rhombohedral YAu3O6 (space group R-3)
functional: r2SCAN
magnetic moment: 0.00 μB per formula unit

tetragonal CsKTlGa2 (space group I4/mmm)
functional: r2SCAN
total magnetic moment: 0.00 μB per formula unit

normal spinel Mg2SnO4
functional: HSE06
magnetic moment: 0.00 μB/formula unit

tetragonal Fe2IrPd (space group P4/mmm)
functional: r2SCAN
net magnetic moment: 0.00 μB/formula unit

Rb3NaIrO6 (space group R-3c)
functional: r2SCAN
net moment per formula unit: 0.00 μB

orthorhombic TiTa4W3 (space group Pmmm)
functional: r2SCAN
magnetic moment: 0.00 μB per formula unit

MnTiI6 (space group R3)
functional: PBE
remark: another spin order may be lower
net moment: 5.00 μB/formula unit

VFe (space group Pm-3m)
functional: LDA
total magnetic moment per formula unit: 0.72 μB